Computed values

| compound | space group | case | functional | result |
|---|---|---|---|---|
| monoclinic MgGa4O7 | C2/c, no. 15 | vacant Ga site, site 8f at 0.12 0.44 0.71 | r2SCAN with HSE06 band edges | ZPL for capture of a valence-band hole (initial charge state -2) 2.39 eV; classical barrier ΔEb for non-radiative hole capture in the -2 charge state 0.03 eV |
| thortveitite-type zinc pyrophosphate | - | Cu-on-Zn substitution | r2SCAN with HSE06 band edges | ZPL for capture of a valence-band hole (initial charge state -1) 3.81 eV; Franck–Condon shift for hole capture at charge -1 1.27 eV; mean phonon energy ħω for hole capture at q = -1 72 meV; classical barrier ΔEb for non-radiative hole capture in the -1 charge state 1.27 eV; luminescence peak if a centre of charge -1 captures a hole radiatively 2.54 eV; emission linewidth at 300 K for hole capture by the -1 charge state 0.76 eV |
| AlV3O9 | C2/c | interstitial O | r2SCAN with HSE06 band edges | 0–0 transition energy for electron capture starting from charge state +1 2.09 eV; relaxation energy for electron capture in charge state +1 0.84 eV; Eem (radiative e⁻ capture, initial charge +1) 1.25 eV; emission bandwidth at 300 K for electron capture by a center of charge +1 0.72 eV |
| monoclinic LiTa3O8 | C2/c, no. 15 | Ta antisite on the Li site | HSE06 | ZPL for capture of a valence-band hole (initial charge state +3) 3.98 eV; Franck–Condon shift for hole capture at charge +3 1.00 eV; mean phonon energy ħω for hole capture at q = +3 84 meV; lower bound on the Huang–Rhys factor S for hole capture in charge state +3 11.8; classical barrier ΔEb for non-radiative hole capture in the +3 charge state 2.24 eV; luminescence peak if a centre of charge +3 captures a hole radiatively 2.99 eV |